Simulation summary

According to HSE06, a complex of Mg on the Hf site and La on the Hf site in baddeleyite-type HfO₂ (remark: the host may rearrange around La_Hf–Mg_Hf(-1)) has a metastable (-1/-2) double acceptor level above the valence band of 1.92 eV and a metastable (-1/-2) double acceptor level below the conduction band of 3.76 eV. At the HSE06 level, a complex of a Ge monovacancy and P on the Ge site in alpha-quartz GeO₂ (remark: P_Ge–v_Ge can rearrange into a lower defect) shows a metastable (-1/-2) double acceptor level above the valence band of 4.61 eV and a metastable (-1/-2) double acceptor level below the conduction band of 0.85 eV.